DFT results

When HC2N3(110) (Cmc21) (thickness t = 11.6 Å) is calculated with HSE06, the calculated band gap is 4.47 eV.
When the Ni-Ru-Ir compound NiRuIr2 (P4/mmm) is calculated with r²SCAN, the formation energy is 0.00 eV per atom.
We ran r²SCAN on the thallium ruthenium oxide TlRu2O8 (C2/m) and found that its formation energy is -0.76 eV per atom.
When Cs6CmS4 (P63mc) is calculated with r²SCAN+rVV10, the net moment is 0.00 μB per formula unit.
When AgGeP (R3m) is calculated with BEEF-vdW, the hole mass (harmonic mean over directions) is 0.303 m_e, the shear modulus (Hill average) is 24.47 GPa, the Young's modulus (Hill average) is 63.69 GPa, the elastic constant C11 is 96.31 GPa and the elastic constant C12 is 19.45 GPa.
We ran r²SCAN+rVV10 on melt-quenched amorphous Zn22.2In12.9Ga9.3O55.6 (remark: a learned potential made the glass) and found that its mean Born charge (Ga) is 2.88 e, its mean Born charge (In) is 3.18 e, its mean Born charge (O) is -2.07 e and its mean Born charge (Zn) is 2.12 e.
We ran rev-vdW-DF2 on AsOF (P21) (started as P21) and found that its bulk modulus is 15 GPa.
When the Hf-Rh-Zn-In compound HfRh4Zn2In (P4/mmm) is calculated with r²SCAN, the mean Bader basin volume (Hf) is 12.0 Å³, the mean Bader basin volume (Rh) is 17.6 Å³, the mean Bader basin volume (Zn) is 11.5 Å³ and the mean Bader basin volume (In) is 14.2 Å³.
We ran r²SCAN+rVV10 on the barium scandium telluride BaSc2Te4 (Pnma) and found that its mean electron effective mass is 0.54 electron masses.
When Ni2Ge3O8(100) (C2/m) (thickness t = 9.4 Å) is calculated with GGA-PBEsol, the calculated band gap is 0.51 eV.
We ran r²SCAN on the iron aluminum silicide Fe4AlSi3 (R3) and found that its formation energy is -0.26 eV per atom.
When the lanthanum platinum germanide LaPt5Ge2 (Immm) is calculated with r²SCAN, the permittivity at 633 nm (ε1) is 0.69 and the permittivity at 633 nm (ε2) is 22.